Calculated properties

| Crystal | Space group | Case | Functional | Remark | Result |
|---|---|---|---|---|---|
| amorphous Fe57B20Hf13Zr10 | - | - | r²SCAN | a learned potential made the glass | harmonic heat capacity (500 K) 0.356 J/(g K); harmonic heat capacity (600 K) 0.362 J/(g K) |
| manganese hafnium sulfide Mn2Hf3S8 | C2/m | - | r²SCAN | - | largest spin moment within a sphere 4.23 μB |
| Sc-Ti-Al compound ScTi2Al5 | I4/mmm | - | r²SCAN | - | plasma frequency 3.59 eV; rms Fermi velocity 3.86 ×10⁵ m/s; resistivity times mean free path 16.4 ×10⁻¹⁶ Ω m²; lowest plasma frequency 3.06 eV; highest plasma frequency 3.83 eV; resistivity times mean free path along best axis 15.0 ×10⁻¹⁶ Ω m² |
| Ba-Pt-Sn compound Ba2PtSn3 | Fmmm | - | r²SCAN | - | nearest neighbours (Pt–Sn) 2.61 Å; nearest neighbours (Ba–Sn) 3.68 Å |
| Y-Rh-In compound Y3Rh2In4 | P-6 | - | r²SCAN | - | states at the Fermi level 0.55 per eV per atom |
| La7Pt2S2 | Imm2 | - | r²SCAN | - | electrons per atom (filled shells, La 5d) 2.2; band centre from the Fermi level (filled shells, La 5d) -1.92 eV; electrons per atom (filled shells, La 4f) 0.2; band centre from the Fermi level (filled shells, La 4f) -1.84 eV; electrons per atom (filled shells, Pt 5d) 8.8; band centre from the Fermi level (filled shells, Pt 5d) -3.50 eV |
| potassium sodium iridium hydride K2NaIrH6 | Fm-3m | - | r²SCAN | - | mean Bader charge (K) 0.79 e; mean Bader charge (Na) 0.85 e; mean Bader charge (Ir) 0.16 e; mean Bader charge (H) -0.43 e |
| junction between GaP0.625Sb0.375 and In0.125Al0.875As, coherently strained to (001)-oriented GaAs | - | - | HSE06 + spin-orbit coupling | - | electron barrier from the first layer into the second -0.227 eV; hole barrier from the first layer into the second 0.713 eV; calculated first layer's gap 1.383 eV; calculated second layer's gap 1.869 eV |
| MgGeTeO6 | P-31c | - | r²SCAN | - | nearest neighbours (Ge–O) 1.90 Å; nearest neighbours (Te–O) 1.93 Å; nearest neighbours (Mg–O) 2.16 Å |
| Cs3RuO3 | Cmcm | - | r²SCAN+rVV10 shifted to the HSE06 gap | - | refractive index at 589 nm (along a) 2.09; refractive index at 589 nm (along b) 2.01; refractive index at 589 nm (along c) 2.01 |
| barium nickel vanadate | R-3 | at 600 K | r²SCAN+U | - | frequency below which heat is carried (50%) 57 cm-1; frequency below which heat is carried (90%) 265 cm-1 |
| lanthanum copper phosphide La5Cu19P12 | P-62m | - | r²SCAN | - | mean Bader basin volume (La) 19.9 Å³; mean Bader basin volume (Cu) 12.3 Å³; mean Bader basin volume (P) 18.6 Å³ |
| W3Te2Se4 | P-6m2 | N on Se's site, site 2g at 0 0 0.41 | r²SCAN+rVV10 with HSE06 band edges | - | unpaired electrons (charge 0) 1; unpaired electrons (charge -1) 0.00 |
| MgTi8O16 | P1 | - | r²SCAN+U | - | effective density of valence states at 300 K 1.5e+20 per cm³; distance to the next valence band of its spin 0.35 eV; distance to the valence top of the other spin 2.78 eV |
| R-3m RbLaO2(0001) with a P4_2/nmc HfO2(101) overlayer | - | - | r²SCAN+rVV10 with HSE06 band edges | - | valence offset (film less substrate) -4.88 eV; conduction offset (film less substrate) -3.32 eV |
| Ti-Zn-In compound Ti3ZnIn2 | P4/mmm | - | r²SCAN | - | permittivity at 633 nm (ε1) 2.2; permittivity at 633 nm (ε2) 17 |
| HgRh(SO4)2 | P-1 | - | r²SCAN shifted to the HSE06 gap | - | calculated onset above band gap 0.13 eV; onset of direct absorption at 10 per μm 1.63 eV; direct absorption at 589 nm 0.00 per μm; efficiency of an ideal solar cell 0.5 μm thick by direct absorption 18.6 % |
| barium palladium aluminum germanide Ba2Pd6AlGe | C2/m | - | r²SCAN | - | permittivity at 633 nm (ε1) 3.5; permittivity at 633 nm (ε2) 18 |
| nickel arsenide Ni7As | Fm-3m | - | r²SCAN | - | permittivity at 633 nm (ε1) -9.1; permittivity at 633 nm (ε2) 25 |
| bismuth zinc vanadium oxide BiZnVO5 | P2_1/c | - | r²SCAN | - | shear modulus 33.9 GPa; Young's modulus 88.1 GPa; Poisson ratio 0.30; density 6.03 g/cm³; hydrostatic bulk modulus 72.6 GPa; universal anisotropy index 0.30 |
| ordered Ge0.5Sn0.5S | C2/m | - | LDA | without LO-TO splitting | highest zone-center phonon frequency 244 cm⁻¹ |
| NaRbSe | P4/nmm | - | r²SCAN | - | mean electron effective mass 0.28 electron masses |
| strontium ruthenium iridium phosphide SrRuIrP2 | I-4m2 | - | r²SCAN | - | formation energy -1.02 eV per atom |
| Al2IrO6 | P321 | neutral O vacancy, O-rich | r²SCAN | - | formation energy 3.13 eV |
| IrAuB | Fddd | - | r²SCAN | - | colour CIELAB (L*) 76; colour CIELAB (a*) 1; colour CIELAB (b*) 2; colour CIELAB (C*) 2 |
| nickel palladium arsenide NiPdAs | P-62m | neutral nickel-site vacancy (VNi), Ni-rich | r²SCAN | - | unrelaxed formation energy 0.45 eV; change of net moment 0.0 μB |
| strontium manganese aluminum oxide Sr2MnAlO5 | Ima2 | - | HSE | - | sizes of the largest moments within atomic spheres (Mn) 3.28 μB |
| Zn-In-Ga compound Zn2In2Ga3 | C2/m | - | r²SCAN | - | reflectance (450 nm) 89 %; reflectance (550 nm) 88 %; reflectance (633 nm) 88 %; reflectance (650 nm) 87 % |
| TlScP2S7 | C2 | - | r²SCAN+rVV10 | - | density 3.37 g/cm³ |
| monoclinic perovskite bismuth manganite | C2/c | at 300 K | r²SCAN+U | - | frequency below which heat is carried in 100 nm grains (50%) 59 cm-1; frequency below which heat is carried in 100 nm grains (90%) 262 cm-1 |
| TiNb3B4 | Cm | - | HSE | without LO-TO splitting | highest zone-center phonon frequency 669 cm⁻¹ |
| SrCuAlTe3 | P21/m | - | HSE | - | calculated band gap 0.90 eV |